DFT results

According to G0W0@r2SCAN, In4 Se1 (I4/m, no. 87) has an excited-electron lifetime at 2 eV from one-shot GW of 9.2 fs, a G₀W₀ IMFP for 2 eV electrons of 8.5 nm, a G₀W₀ IMFP for 5 eV electrons of 1.8 nm, a hot-hole lifetime at 2 eV (G0W0) of 13.4 fs and a G0W0 hole inelastic mean free path at 2 eV of 8.7 nm.
At the G0W0@r2SCAN level, N4 Si1 Ta3 (Pm-3m, no. 221) shows an excited-electron lifetime at 2 eV from one-shot GW of 3.9 fs, a G₀W₀ IMFP for 2 eV electrons of 1.94 nm, a G₀W₀ IMFP for 5 eV electrons of 1.2 nm, a hot-hole lifetime at 2 eV (G0W0) of 5.9 fs and a G0W0 hole inelastic mean free path at 2 eV of 5.8 nm.
According to G0W0@r2SCAN, D022-TiGa<sub>3</sub> has an excited-electron lifetime at 2 eV from one-shot GW of 8.1 fs, a G₀W₀ IMFP for 2 eV electrons of 2.6 nm, a G₀W₀ IMFP for 5 eV electrons of 1.4 nm, a hot-hole lifetime at 2 eV (G0W0) of 7.3 fs and a G0W0 hole inelastic mean free path at 2 eV of 6.0 nm.